Calculated properties

Task: estimate the vdW-DF-cx result for a neutral oxygen interstitial in WNb2TaSe8 (space group Pmm2) (24-atom cell, from the pure elements) (remark: doubtful: it includes the strain energy of another functional's geometry).
Answer: formation energy -1.6 eV

Task: estimate the HSE06 hybrid DFT result for a neutral indium-site vacancy in In2Hf6N (space group Fm-3m) (36-atom cell, from the pure elements) (remark: doubtful: it includes the strain energy of another functional's geometry).
Answer: formation energy 4.4 eV

Q: What does HSE06 hybrid DFT give for a neutral fluorine interstitial in HfSnGe2O7 (space group C2) (33-atom cell, from the pure elements)?
A: The formation energy is -1.8 eV.

Task: estimate the r2SCAN+D4 result for a neutral selenium-site vacancy (site 3 of 3) in Zn7SSe6 (space group Imm2) (28-atom cell, from the pure elements).
Answer: formation energy 3.9 eV

Q: What does r2SCAN+D3(BJ) give for a neutral yttrium-on-gold antisite (site 2 of 2) in Au2RhY (space group I-4m2) (32-atom cell, from the pure elements) (remark: doubtful: it includes the strain energy of another functional's geometry)?
A: The formation energy is 0.2 eV.

Task: estimate the DFT (PBEsol) result for a neutral sulfur-on-copper antisite in Cu3PS4 (space group P-43m) (32-atom cell, from the pure elements).
Answer: formation energy 2.1 eV

Q: What does r2SCAN meta-GGA give for a neutral N vacancy in La6BO6N3 (space group Cmcm) (site 4c at 0 0.7 0.25, N-rich)?
A: The formation energy is 3.0 eV.

Q: What does r2SCAN meta-GGA give for a neutral Ga vacancy in CaGaI3 (space group Pnma) (Ga-rich)?
A: The formation energy is 0.7 eV.